DFT results

Within r2SCAN, with independent particles, V5C2 (space group C2/c, no. 15) is found to have a k_film(193 nm) of 2.62 and a Re(ñ) of the film at 193 nm of 1.88.

Within r2SCAN with the gap of HSE06, with independent particles, Na2Mo2O7 (disodium dimolybdate) (space group Cmce, no. 64) is found to have a k_film(193 nm) of 1.49 and a Re(ñ) of the film at 193 nm of 2.37.

Sb3AsO6 (space group P21, no. 4) was studied in r2SCAN+rVV10 with the gap of HSE06, with independent particles, where its k_film(193 nm) equals 1.22 and its Re(ñ) of the film at 193 nm equals 2.40.

W2VTi (space group Immm, no. 71) was studied in r2SCAN, with independent particles, where its k_film(193 nm) equals 2.90, its Re(ñ) of the film at 193 nm equals 0.93 and its absorber thickness for OD = 3 at λ = 193 nm equals 38 nm.

Within r2SCAN with the gap of HSE06, with independent particles, BiSrO2Br (space group Pnma, no. 62) is found to have a k_film(193 nm) of 1.30 and a Re(ñ) of the film at 193 nm of 2.56.

Within r2SCAN+rVV10, with independent particles, BiRhNa (space group Pnma, no. 62) is found to have a k_film(193 nm) of 1.31 and a Re(ñ) of the film at 193 nm of 1.51.

Ta2NiAs (space group P21/m) was studied in r2SCAN+rVV10, with independent particles, where its k_film(193 nm) equals 2.41 and its Re(ñ) of the film at 193 nm equals 2.03.